Computed values

Calculations on ScHf3Mn8 (Cm) with r²SCAN yield an unscreened plasma frequency of 2.08 eV, a square root of the mean-square Fermi velocity of 2.07 ×10⁵ m/s, a bulk resistivity × electron mean free path of 25.5 ×10⁻¹⁶ Ω m², a smallest principal plasma frequency of 1.84 eV, a highest plasma frequency ωp in any direction of 2.25 eV and a resistivity scaling figure of merit ρλ for the best axis of 22.8 ×10⁻¹⁶ Ω m².